First-principles data

When cubic Sr2TiAlO6 (Fm-3m, #225) is calculated with OFR2, the unit-cell volume (Z = 4) is 454.8 Å³ and the volume per atom is 11.37 Å³.

When AgCu2Sn (P4/mmm) is calculated with LDA, the unit-cell volume is 59.92 Å³ and the number of formula units Z is 1.

When Ti4P5 (I4/m) is calculated with LDA, the unit-cell volume is 281.2 Å³ and the number of atoms in the cell is 18.

We ran GGA-PBEsol on cubic Co (Fm-3m, #225) and found that its unit-cell volume (4 atoms) is 41.75 Å³ and its volume per atom is 10.44 Å³.

When tetragonal NaBiTi2O6 (P4mm, #99) is calculated with GGA-PBE, the unit-cell volume is 133.3 Å³ and the number of atoms in the cell is 10.

We ran rev-vdW-DF2 on orthorhombic SiSe2 and found that its unit-cell volume (12 atoms) is 331.9 Å³.

We ran GGA-PBE on cubic Tl3ScF6 (Fm-3m, #225) and found that its unit-cell volume (Z = 4) is 819.9 Å³ and its volume per atom is 20.50 Å³.

We ran r²SCAN on eakerite (Ca2Al2SnSi6O18(OH)2·2H2O) and found that its unit-cell volume (78 atoms) is 895.4 Å³.

When monoclinic CrO(AsO4) (P21/c, #14) is calculated with r²SCAN+U+rVV10, the unit-cell volume is 311.9 Å³ and the number of formula units Z is 4.

We ran revPBE on TmZn (Pm-3m) and found that its unit-cell volume (Z = 1) is 44.86 Å³.

When triclinic LuHfNbO6 (P1, #1) is calculated with r²SCAN, the unit-cell volume (Z = 2) is 209.7 Å³.

When InBi (P4/nmm) is calculated with GGA-PBEsol, the unit-cell volume (4 atoms) is 116.2 Å³ and the volume per atom is 29.06 Å³.

We ran GGA-PBE on monoclinic CaGaSiN3 (Cc, #9) and found that its unit-cell volume is 296.4 Å³ and its number of formula units Z is 4.

When monoclinic Ca2IrAuIn4 (Pm, #6) is calculated with GGA-PBEsol, the unit-cell volume is 179.9 Å³, the number of atoms in the cell is 8 and the volume per atom is 22.48 Å³.

When LaSc3Te6 (P21/m) is calculated with r²SCAN+rVV10, the unit-cell volume (20 atoms) is 599.2 Å³ and the volume per atom is 29.96 Å³.

When tetragonal InAlN2 (I-42d, #122) is calculated with r²SCAN, the unit-cell volume is 203.5 Å³ and the number of formula units Z is 4.

We ran optB86b-vdW on orthorhombic InSnF3 (P212121, #19) and found that its unit-cell volume is 383.0 Å³ and its number of formula units Z is 4.

When cubic Ba2HfTiO6 (Fm-3m, #225) is calculated with PET-OMAD-S (machine-learned potential) (remark: doubtful: the cells may differ in a second way, such as a distortion that only some of them made, so their differences needn't come from the stated change), the unit-cell volume is 535.5 Å³ and the number of formula units Z is 4.

We ran r²SCAN on tetragonal AgCuZnAlSe4 (I-4, #82) and found that its unit-cell volume is 367.7 Å³ and its number of atoms in the cell is 16.

We ran vdW-DF on tetragonal PbGeAs2 (P-4m2, #115) (remark: doubtful: it relaxed to a cell whose proportions differ from the given one's by over 8%) and found that its unit-cell volume (Z = 1) is 134.8 Å³.

We ran BLYP on cubic InB3P4 (P-43m, #215) and found that its unit-cell volume is 128.5 Å³ and its number of formula units Z is 1.

We ran GGA-PBE on orthorhombic Ta2ZnPb (Pmmm, #47) and found that its unit-cell volume (Z = 1) is 76.36 Å³.

When monoclinic Na2In2SeTe3 (C2, #5) is calculated with LDA, the unit-cell volume is 537.3 Å³, the number of formula units Z is 2 and the volume per atom is 33.58 Å³.

When Ga3Al2As4Sb (R3m) is calculated with LDA, the unit-cell volume (hexagonal axes, 30 atoms) is 701.0 Å³.